Calculated properties

With r2SCAN, we obtain for YSc2AgC (yttrium scandium silver carbide) (space group P4/mmm) a main component Vzz of the EFG tensor at Y of -18.0 ×10²¹ V/m², a (Vxx − Vyy)/Vzz at the Y site of 0.00, a main component Vzz of the EFG tensor at Sc of -12.7 ×10²¹ V/m², a (Vxx − Vyy)/Vzz at the Sc site of 0.03, an unsigned quadrupole coupling constant (QCC) of Sc of 67.8 MHz and a position of the highest-frequency peak in the scandium NQR spectrum of 14.5 MHz.
With r²SCAN+rVV10, we obtain for Na2SrThTe4 (sodium strontium thorium telluride) (space group P2/m) an electron effective mass along [010] of 0.45 mₑ, an effective mass of electrons in the [101] direction of 0.57 mₑ and an effective mass of electrons in the [10−1] direction of 4.0 mₑ.
Calculations on rock-salt BaO (space group Fm-3m) with TASK yield a calculated minimum direct energy gap of 3.309 eV. Measurements on it find a smallest direct gap of 3.98 eV (NaCl type, single crystal, 2 K, direct gap at X point).
With r²SCAN+D4, we obtain for Br3F (space group Cmc21) (P = 4 GPa) an average volume per atom of 23 Å³ per atom.
Calculations on NbNi (space group P4/mmm) (on the lattice of VNi) with r2SCAN yield a lowest zone-center optical phonon frequency (negative if imaginary) of 236.9 cm-1.
Calculations on selenium trioxide (space group P-421c) (P = 2 GPa) with DD-RSH-CAM yield a calculated minimum direct energy gap of 6.401 eV.
With r²SCAN+U, we obtain for Cs2NpV3F12 (space group C2/m) a total magnetic moment per atom of 0.7 μ_B/atom.
Calculations on Sr2NiPt4Si3 (strontium nickel platinum silicide) (space group P-4m2) with r2SCAN yield a n(Ni 3d) per atom summed over filled states of 8.9, an occupied Ni 3d band center relative to the Fermi level of -1.61 eV, a n(Pt 5d) per atom summed over filled states of 9.1, an occupied Pt 5d band center relative to the Fermi level of -4.02 eV, a n(Si 3p) per atom summed over filled states of 3.0 and an occupied Si 3p band center relative to the Fermi level of -3.90 eV.
Calculations on C10H4N2S4 (space group P21/c) with r²SCAN+rVV10 yield a stiffness matrix element C46 of 2.6 GPa.
Calculations on the AlGaSb2 (001)–Zr interface with r²SCAN with HSE06 band edges (remark: this method failed a lab check: a barrier's change between two contacts on one III–V crystal; this method failed a lab check: a barrier's change between two nitrides or other such compounds on Si or Ge) yield an Ec − EF at the interface of 0.39 eV and an EF − Ev at the interface of 0.45 eV.
With r2SCAN, we obtain for neutral interstitial H (H(i)) in Ag-Al compound Ag4Al3 (space group R3) (calculated in a cell of 28 atoms) a density of states N(E) averaged over approximately EF ± 0.4 eV of 0.276 states/eV per atom.
With HSE06, we obtain for γ-TeO2 (space group P212121) (+2% uniaxial strain along [001]) a longest O–X distance (X = first-shell neighbor) of 2.073 Å and an average strain perpendicular to the loading direction of -0.379 %.
Calculations on the Sc-Zr-Co compound Sc2Zr3Co2 (space group C2/m) with r2SCAN yield a logarithmic volume derivative of the magnetic moment of 2.23 and a hydrostatic bulk modulus of 89.2 GPa.
With r²SCAN+U, we obtain for Ag2MgMnO4 (space group P2/m) (at 300 K) a κph of 25 W/mK, an isotopically pure κph of 26 W/mK, a lattice thermal conductivity at a crystallite size of 100 nm of 15 W/mK, a phononic thermal diffusivity of 9.4 mm²/s, an isochoric heat capacity per unit volume of 2.69 MJ/(m³ K) and a specific-heat-weighted anharmonic phonon linewidth in percent of frequency of 0.77.
Calculations on AuBGeO4 (space group I-4) with HSE06 yield a ρ_calc of 6.733 g/cm3, a mean NN distance of 1.644 Å, a unit-cell parameter a of 4.881 Å, a lattice constant c of 7.131 Å and an average nearest-neighbor distance at the 4-coordinate Au site of 2.369 Å.
Calculations on In2SiS3 (100) (space group P-1) (top layer In, then S) with r²SCAN+rVV10 yield a calculated electronic band gap of the surface of 1.49 eV.
With MACE-MPA-0 (machine-learned potential), we obtain for a (110) slab of Sr-Ca-Au-Ag compound SrCaAuAg (space group F-43m) (d_slab = 7.9 Å) a surface energy σ of 0.5 J/m2.
With r²SCAN+rVV10, we obtain for a L10 NbIr (101)/cubic YSe (100) junction an ideal work of separation (W_sep) of 1.95 J/m2, a shortest interatomic distance across the interface of 2.89 Å and an interfacial contact potential of 1.61 eV.
With r²SCAN shifted to the HSE06 gap, we obtain for LaTm3S6 (lanthanum thulium sulfide) (space group P21/m) a RI (long-wavelength limit) of 2.49, a high-frequency relative permittivity of 6.18, an optical constant n at 589 nm of 2.65, an optical birefringence (λ → ∞) of 0.021, a double refraction for 589 nm light of 0.026 and an absorption threshold for vertical transitions at α = 1 μm⁻¹ of 2.59 eV.
Calculations on GaSe2 (space group P-1) with r²SCAN+rVV10 yield a calculated VBM–CBM gap of 0.8 eV.
With r²SCAN with HSE06 band edges, we obtain for Li on Mg's site in Mg4Nb2O9 (space group P-3c1) (site 4d at 1/3 2/3 0.02) (remark: further charges may be stable) a charge-state transition level (0/1−) referenced to the VBM of 1.15 eV and a charge-state transition level (0/1−) under the CBM of 4.12 eV.
With PBEsol+U, we obtain for Pb2Ti2O5 (lead titanium oxide) (space group P4/mmm) a density of states N(E) averaged over approximately EF ± 0.2 eV of 0.157 states/eV per atom.
With r2SCAN, we obtain for Ni2IrB (nickel iridium boride) (space group Cmcm) a resistivity × MFP, worst axis of 11.8 ×10⁻¹⁶ Ω m² and a spin polarisation of the current of 13 %.
With r²SCAN+rVV10, we obtain for the Ca-Mg-Bi compound Ca2Mg2Bi3 (space group C2/m) a minimum magnesium–bismuth bond distance d_min of 2.89 Å and a minimum calcium–bismuth bond distance d_min of 3.22 Å.